DFT results

HSE06 gives Ag2NiO3 (space group P-3m1) a sizes of the largest moments within atomic spheres (Ni) of 1.51 μB, a sizes of the largest moments within atomic spheres (O) of 0.67 μB and a sizes of the largest moments within atomic spheres (Ag) of 0.31 μB. r2SCAN predicts that PtAu2Zn6 (space group Fmmm) has an interband ε2 (3 eV) of 13 and an interband ε2 (5 eV) of 5.6. r2SCAN predicts that As6Ga7N (space group No. 146) has a hole mass (harmonic mean over directions) of 0.127 m_e. r2SCAN predicts that NiGa2 (space group I4/mmm) has a permittivity at 633 nm (ε1) of 0.73 and a permittivity at 633 nm (ε2) of 17. r2SCAN gives K4NaF6 (space group R-3c) a states at the Fermi level per eV per atom of its element (F 2p) of 1.67. DD-RSH-CAM predicts that S(i) in 1T-hafnium disulphide (space group No. 164) (remark: further charges may be stable) has a transition level above valence band (+2/0) of 0.28 eV and a transition level below conduction band (+2/0) of 1.83 eV. r2SCAN predicts that CaRh3Zr2 (space group No. 123) has a mean Bader charge (Ca) of 1.30 e, a mean Bader charge (Zr) of 1.65 e and a mean Bader charge (Rh) of -1.53 e. HSE06 gives Sn substituting for Sb (site 3 of 3) in Y2ZnSb4 (space group P-4m2) (1 in 16) a density of states within about 0.4 eV of the Fermi level of 0.281 states/eV per atom. r2SCAN+rVV10 with HSE06 band edges predicts that v(Bi) in BiCuO2 (space group No. 11) (at the defect's most favorable μ limit) (remark: further charges may be stable) has a formation energy with Fermi level at valence band top (charge +1) of 5.95 eV, a formation energy with Fermi level at valence band top (charge -1) of 5.45 eV, a formation energy with Fermi level at valence band top (charge -2) of 5.56 eV and a formation energy with Fermi level at valence band top (charge -3) of 6.11 eV. r2SCAN with HSE06's shift predicts that amorphous Sb40Se36S24 (remark: a learned potential made the glass; this method failed a lab check: Tauc gap, between like materials) has a theoretical Tauc gap of 1.640 eV. r2SCAN gives IrAl2 (space group Pnma) a states at the Fermi level per eV per atom of its element (Ir 5d) of 0.22 and a states at the Fermi level per eV per atom of its element (Al 3p) of 0.17. r2SCAN+U predicts that BiNiO4 (space group No. 109) has a shear modulus of 57 GPa and a Young's modulus of 151 GPa. r2SCAN+rVV10 predicts that Ta(110)/ZnCl2(110), fit 3 has a shortest distance across of 2.50 Å and an interface dipole of -0.487 eV. r2SCAN gives AgSi2Sr (space group No. 63) a field gradient Vzz (Sr) of -0.44 ×10²¹ V/m², a field gradient's asymmetry (Sr) of 0.35, a quadrupole coupling size (Sr) of 3.21 MHz, a highest NQR line (Sr) of 0.529 MHz, a field gradient Vzz (Ag) of 2.55 ×10²¹ V/m² and a field gradient's asymmetry (Ag) of 0.84. HSE06 predicts that F(i) in non-crystalline lanthanum-hafnium-oxygen (18.2 at.% La, 18.2 at.% Hf and 63.6 at.% O) (site-averaged) (remark: this method missed its lab check; a learned potential made the glass) has a vertical level above valence band (charge 0 to -1) of 2.75 eV and a vertical level below conduction band (charge 0 to -1) of 2.57 eV. r2SCAN+SOC predicts that a (100)-oriented surface of Ta4W (space group No. 87) (t_film = 3.6 Å) has a work function of 4.09 eV. r2SCAN+rVV10 gives digallium pentatelluride (space group No. 12) a volume of 32.0 Å³/atom. PBEsol predicts that AuZn5 (space group No. 189) has a theoretical band gap of 0.00 eV. r2SCAN predicts that Ba3CuRu2O9 (space group C2/m) has a Curie Weiss temperature of -405 K. PBEsol gives BaBi2Mn2 (space group No. 139) (under 0.5 GPa) a lowest optical phonon at the zone centre (negative if imaginary) of 45.64 cm⁻¹. r2SCAN predicts that Ga2LaPd2Y (space group No. 164) has a theoretical band gap of 0.00 eV. r2SCAN + SOC predicts that AgRhS2 (space group P21/m) (remark: The undoped crystal's own electrons and holes change the coefficient by 10 μV/K or more up to 10¹⁸ per cm³ at 600 K and up to 10¹⁹ at 900 K, and the second set's often at heavier doping and lower temperature too. Those values, of which some even have their sign reversed, hang on the gap, and on giving electrons and holes the same relaxation time. r2SCAN usually makes a gap too narrow. HSE06 gives these bands a gap of 1.62 eV) has a undoped conductivity over relaxation time (best conducting, 600 K) of 0.0057 ×10¹⁸ per Ω m s, a undoped conductivity over relaxation time (best conducting, 900 K) of 0.17 ×10¹⁸ per Ω m s, a undoped conductivity over relaxation time (second, 600 K) of 0.0047 ×10¹⁸ per Ω m s, a undoped conductivity over relaxation time (second, 900 K) of 0.15 ×10¹⁸ per Ω m s, a undoped conductivity over relaxation time (third, 600 K) of 0.0043 ×10¹⁸ per Ω m s and a undoped conductivity over relaxation time (third, 900 K) of 0.13 ×10¹⁸ per Ω m s. r2SCAN predicts that AlSe4V2 (space group No. 227) has a nearest neighbours (Al–Se) of 2.40 Å and a nearest neighbours (V–Se) of 2.59 Å. r2SCAN gives AgCNSe (space group No. 58) a volume of 22.3 Å³/atom.